compound & symmetry & system & theory & result \\
\hline
orthorhombic InAl$_{3}$P$_{3}$Sb & Amm2 & - & r2SCAN & lowest q = 0 optical phonon frequency ν$_{opt}$ (minus sign if imaginary) 37.31 cm⁻¹ \\
tetragonal CaScAs & P4/nmm & - & HSE06 & lowest q = 0 optical phonon frequency ν$_{opt}$ (minus sign if imaginary) 108.2 cm⁻¹ \\
hexagonal BaCaSe$_{2}$ & P6$_{3}$/mmc & - & SG4 & lowest q = 0 optical phonon frequency ν$_{opt}$ (minus sign if imaginary) 54.13 cm⁻¹ \\
rhombohedral BSe & R$\bar{3}$m & +1.6% biaxial strain in the (0001) plane & r2SCAN+D3(BJ) & lowest q = 0 optical phonon frequency ν$_{opt}$ (minus sign if imaginary) 131.5 cm⁻¹; mean κ$_{lat}$ (T = 300 K) 64.25 W/m·K; lattice thermal conductivity perpendicular to the c axis at 300 K 94.76 W/m·K; mean κ$_{lat}$ of the monoisotopic crystal at T = 300 K 127.7 W/m·K \\
tetragonal ZrMoN & P4/nmm & at 8 GPa & MACE-MPA-0 (machine-learned potential) & lowest q = 0 optical phonon frequency ν$_{opt}$ (minus sign if imaginary) 134.0 cm⁻¹ \\
rhombohedral Cd$_{5}$SeTe$_{4}$ & R3m & - & Stillinger-Weber (force field) & lowest q = 0 optical phonon frequency ν$_{opt}$ (minus sign if imaginary) 31.02 cm⁻¹ \\
monoclinic MgWSe$_{4}$ & P2/c & - & PET-OMAD-S (machine-learned potential) & lowest q = 0 optical phonon frequency ν$_{opt}$ (minus sign if imaginary) 34.09 cm⁻¹ \\
rhombohedral CoI$_{3}$ & R$\bar{3}$ & at 6 GPa & LDA & lowest q = 0 optical phonon frequency ν$_{opt}$ (minus sign if imaginary) 77.08 cm⁻¹ \\
hexagonal Ca$_{2}$Ag$_{8}$ZnHg & P$\bar{6}$m2 & - & r2SCAN & lowest q = 0 optical phonon frequency ν$_{opt}$ (minus sign if imaginary) 34.10 cm⁻¹ \\
PbHgSe2 & R3m & - & LDA & lowest q = 0 optical phonon frequency ν$_{opt}$ (minus sign if imaginary) 17.36 cm⁻¹ \\
CdI2-type SnSe$_{2}$ & - & +3% uniaxial strain along [11-20] & LDA & lowest q = 0 optical phonon frequency ν$_{opt}$ (minus sign if imaginary) 130.8 cm⁻¹ \\
trigonal WMo$_{3}$N$_{4}$ & P3m1 & - & PBEsol & lowest q = 0 optical phonon frequency ν$_{opt}$ (minus sign if imaginary) 49.97 cm⁻¹ \\
cubic TiNbMoCu & F$\bar{4}$3m & +0.5% biaxial strain in the (001) plane & r2SCAN & lowest q = 0 optical phonon frequency ν$_{opt}$ (minus sign if imaginary) 171.0 cm⁻¹ \\
NaLiSrBr4 & Cm & at 4 GPa & PBEsol & lowest q = 0 optical phonon frequency ν$_{opt}$ (minus sign if imaginary) 45.72 cm⁻¹ \\
monoclinic In$_{3}$AlNAs$_{3}$ & Cm & - & MACE-MPA-0 (machine-learned potential) & lowest q = 0 optical phonon frequency ν$_{opt}$ (minus sign if imaginary) 45.47 cm⁻¹ \\
orthorhombic MgZn$_{3}$S$_{2}$Te$_{2}$ & Amm2 & - & PBEsol+D3(BJ) & lowest q = 0 optical phonon frequency ν$_{opt}$ (minus sign if imaginary) 33.48 cm⁻¹ \\